DFT (r2SCAN) gives BaYAgS3 in Cmcm a V_zz(Ag) of -3.13 ×10²¹ V/m², an asymmetry parameter of the electric field gradient at Ag of 0.83, a V_zz(Ba) of -1.07 ×10²¹ V/m², an asymmetry parameter of the electric field gradient at Ba of 0.54, an abs(C_Q) for Ba of 6.09 MHz and a highest nuclear quadrupole resonance frequency of barium of 3.19 MHz.